DFT results

At the r2SCAN meta-GGA level, GaNbO4 (Pnc2) shows a calculated logarithmic volume derivative of the minimum direct bandgap of -2.63 eV and a bulk modulus B of 197 GPa. At the r²SCAN+U level, Ni2CuF6 (C2/m, no. 12) shows a calculated logarithmic volume derivative of the minimum direct bandgap of -0.86 eV, a normalized volume derivative of the magnetic moment, (V/M)(dM/dV) of 0.02 and a bulk modulus B of 70.0 GPa. According to r²SCAN+rVV10, RbSrBr2Cl (Cmcm) has a calculated logarithmic volume derivative of the minimum direct bandgap of -2.51 eV and a bulk modulus B of 21.1 GPa. According to r²SCAN+U, Cr2NbV3P6O24 (P1, no. 1) has a calculated logarithmic volume derivative of the minimum direct bandgap of 7.52 eV, a normalized volume derivative of the magnetic moment, (V/M)(dM/dV) of 0.17 and a bulk modulus B of 133 GPa. According to r²SCAN+U, Ni3Sb4O6F6 (I-43m, no. 217) has a calculated logarithmic volume derivative of the minimum direct bandgap of 4.74 eV, a normalized volume derivative of the magnetic moment, (V/M)(dM/dV) of 0.03 and a bulk modulus B of 84.0 GPa. At the r2SCAN meta-GGA level, TbBS3 (Pna2_1, no. 33) (remark: 4f levels left out) shows a calculated logarithmic volume derivative of the minimum direct bandgap of 0.48 eV and a bulk modulus B of 61.1 GPa.